Computed values

According to PET-MAD-S 1.6 (machine-learned potential), Zn<sub>4</sub>S<sub>2</sub>SeTe in No. 121 has a conventional cell volume (16 atoms) of 359.4 Å³.

At the r²SCAN+rVV10 level, MoSi<sub>2</sub>O<sub>7</sub> in No. 100 shows a unit cell volume (40 atoms) of 603.6 Å³.

According to SevenNet-l3i5 (machine-learned potential), zinc ferrite in No. 74 has a unit cell volume (Z = 4) of 311.7 Å³.

At the MACE-MPA-0+D3(BJ) (machine-learned potential) level, Lu<sub>5</sub>SbTeO<sub>12</sub> in No. 1 shows a cell volume V (Z = 1) of 245.2 Å³ and a volume per atom of 12.90 Å³.

At the DFT-HSE06 level, In<sub>2</sub>ScS<sub>4</sub> in No. 74 shows a unit-cell volume of 653.1 Å³ and a number of atoms in the cell of 28.

According to DFT (LDA), WSnSeTe<sub>3</sub> in No. 156 has a volume of the conventional unit cell of 156.6 Å³ and a number of formula units Z of 1.

At the DFT-PBE level, AlInO<sub>3</sub> in No. 62 shows a unit cell volume (20 atoms) of 202.8 Å³.

According to SevenNet-l3i5 (machine-learned potential), manganese in No. 225 has a cell volume of 43.18 Å³ and a number of atoms in the cell of 4.

At the EAM (force field) level, Fe2CoPd in Cmcm shows a unit cell volume (16 atoms) of 195.6 Å³ and a volume per atom of 12.23 Å³.

According to optB86b-vdW, PHI<sub>2</sub> in No. 2 has a conventional cell volume of 218.7 Å³ and a number of formula units Z of 2.

At the SevenNet-0 (machine-learned potential) level, KSeO2Br in P21/m shows a cell volume V of 256.6 Å³, a number of formula units Z of 2 and a volume per atom of 25.66 Å³.

At the r²SCANh level, yttrium oxyselenide in No. 164 shows a volume of the unit cell (Z = 1) of 86.20 Å³.